According to DFT-r2SCAN, crystalline Ta3HfN4 on amorphous HfO2 (remark: a learned potential made the glass) has a metal work function after separation from the dielectric of 4.799 eV and a work of separation with slabs frozen at the interface geometry of 1.007 J/m².
According to DFT-r2SCAN, the crystalline W3NbC4/a-Al2O3 interface, with 7 interfacial O atoms per nm² (remark: a learned potential made the glass) has a metal work function after separation from the dielectric of 5.480 eV.
According to DFT-r2SCAN, the largely disordered PbTa/a-ZrO2 interface, with 7 interfacial O atoms per nm² (remark: a learned potential made the glass) has a metal work function after separation from the dielectric of 4.798 eV.
According to DFT-r2SCAN, the crystalline Mo3TaN4/a-HfSiO4 interface, with 4.5 interfacial O atoms per nm² (remark: a learned potential made the glass) has a metal work function after separation from the dielectric of 5.429 eV.
According to DFT-r2SCAN, the SrTa/a-ZrO2 interface (remark: a learned potential made the glass) has a metal work function after separation from the dielectric of 2.83 eV and a work of separation with slabs frozen at the interface geometry of 3.25 J/m².
According to DFT-r2SCAN, the crystalline Ru3Nb/a-Al2O3 interface, with 7 interfacial O atoms per nm² (remark: a learned potential made the glass) has a metal work function after separation from the dielectric of 5.315 eV and a work of separation with slabs frozen at the interface geometry of 1.961 J/m².